First-principles data

| Crystal | Space group | System | Functional | Remark | Result |
|---|---|---|---|---|---|
| amorphous Ti0.6Ca0.4O1.6 on monolayer WSe2 | - | - | r²SCAN with hybrid band edges | a learned potential made the glass; this method failed its lab check | electron barrier height 1.178 eV; hole barrier height 2.547 eV |
| (101) LaAl<sub>4</sub> surface | I4/mmm, #139 | Al-terminated, with Al and Al beneath | r²SCAN | - | work function 4.4 eV |